Computed values

r²SCAN run on UPuFeIr (F-43m) finished: saturation magnetization = 0.56 T, DOS spin polarization at EF = 51 %
r²SCAN run on ZrMn2Al5 (I4/mmm) finished: saturation magnetization = 0.53 T, DOS spin polarization at EF = -35 %
r²SCAN run on SrMg2RhGa (P4/mmm) finished: saturation magnetization = 0.034 T, DOS spin polarization at EF = 41 %
r2SCAN+U run on K₂NpO₂Cl₄ (C2/m) finished: saturation magnetization = 0.052 T
r²SCAN run on NiScS₂ (P3m1) finished: saturation magnetization = 0.14 T, DOS spin polarization at EF = -58 %
r²SCAN run on antiperovskite Mn3CuN (Pm-3m) finished: saturation magnetization = 2.04 T, DOS spin polarization at EF = -6 %
r²SCAN run on MnPd₈Al₂ (Immm) finished: saturation magnetization = 0.32 T, DOS spin polarization at EF = 8 %
r2SCAN+U run on Y₂FeCrO₆ (P2₁/c) finished: saturation magnetization = 0.21 T
r²SCAN run on Sr₂La₄Mg₂RuO₁₂ (P4/nmm) finished: saturation magnetization = 0.082 T, DOS spin polarization at EF = -98 %
r²SCAN run on Hf₃Fe₂Ni (P4/mmm) finished: saturation magnetization = 0.18 T, DOS spin polarization at EF = 29 %
r2SCAN+rVV10 run on CoSc₆I₁₀ (P-1) finished: saturation magnetization = 0.021 T
r²SCAN run on Ni₂FeO₄ (Fd-3m) finished: saturation magnetization = 0.34 T, DOS spin polarization at EF = -100 %
r²SCAN run on CrNi₆Al (P4/mmm) finished: saturation magnetization = 0.18 T, DOS spin polarization at EF = 82 %
r²SCAN run on U₃Ir₃Sb₄ (I-43d) finished: saturation magnetization = 0.12 T, DOS spin polarization at EF = 11 %
r2SCAN+rVV10 run on Y₄Rh₃Bi₈ (P-4m2) finished: saturation magnetization = 0.025 T, DOS spin polarization at EF = -5 %
r²SCAN run on Ni9CuAl2 (P4/mmm) finished: saturation magnetization = 0.34 T, DOS spin polarization at EF = -59 %
r²SCAN run on Ni15Cu4Ga (P4/mmm) finished: saturation magnetization = 0.43 T, DOS spin polarization at EF = -59 %
r2SCAN+U run on Li3CrF6 (C2/c) finished: saturation magnetization = 0.35 T
r²SCAN run on NpPu₂F₈ (C2/m) finished: saturation magnetization = 1.15 T, DOS spin polarization at EF = 100 %
r²SCAN run on Y4RuGa (C2/c) finished: saturation magnetization = 0.045 T, DOS spin polarization at EF = -9 %
r²SCAN run on NiPt₃Ga (Cmcm) finished: saturation magnetization = 0.20 T, DOS spin polarization at EF = -35 %
r²SCAN run on Mn₂As₃ (C2/m) finished: saturation magnetization = 0.78 T, DOS spin polarization at EF = 54 %
r2SCAN+rVV10 run on C₈H₁₂CuN₆O₆ (P-1) finished: saturation magnetization = 0.037 T
r²SCAN run on MnFe₅Ni₆ (Cmmm) finished: saturation magnetization = 1.90 T, DOS spin polarization at EF = -54 %
r²SCAN run on GdPt4In (F-43m) finished: saturation magnetization = 0.75 T, DOS spin polarization at EF = 7 %
r²SCAN run on Ca₆Al₃Si₈N₁₈ (P1) finished: saturation magnetization = 0.028 T
r²SCAN run on Co2Pd5Pt4 (P2/m) finished: saturation magnetization = 0.55 T, DOS spin polarization at EF = -51 %
r²SCAN run on Ti2Pd3Pt (Cmmm) finished: saturation magnetization = 0.17 T, DOS spin polarization at EF = 48 %
r²SCAN run on ordered Ni₃Ge₀.₈Si₀.₂ (P4/mmm) finished: saturation magnetization = 0.030 T, DOS spin polarization at EF = -36 %
r2SCAN+U run on FeF4 (P212121) finished: saturation magnetization = 0.76 T
r²SCAN run on VCoRuSn (F-43m) finished: saturation magnetization = 0.41 T, DOS spin polarization at EF = 78 %
r2SCAN+rVV10 run on C₁₀H₁₄Cu₂N₄O₈ (P-1) finished: saturation magnetization = 0.034 T